First-principles data

Compound  Symmetry  Theory  Remark  Result
InSb/InAlSb (In content 75%) heterostructure, strained to InP0.1875Sb0.8125 (110)  -  HSE06+SOC  -  conduction band step from the first layer to the second layer 0.223 eV; calculated energy gap of the second layer 0.553 eV
PrCo2Ga  P2/m, no. 10  r²SCAN  -  MFA critical temperature neglecting the 4f magnetic moments 620 K; Curie–Weiss temperature excluding 4f moments 160 K
amorphous Si59Ta41 oxynitride with 20% N  -  r²SCAN  a learned potential made the glass  ΔE_form -2.468 eV atom⁻¹
PbZrO3  R-3, no. 148  r2SCAN+rVV10  -  electric field gradient V_zz at Pb -8.60 ×10²¹ V/m²; quadrupole asymmetry parameter for lead 0.00; electric field gradient V_zz at Zr 4.83 ×10²¹ V/m²; quadrupole asymmetry parameter for zirconium 0.00; magnitude of C_Q(Zr) 20.5 MHz; maximum zirconium nuclear quadrupole resonance (NQR) frequency 6.16 MHz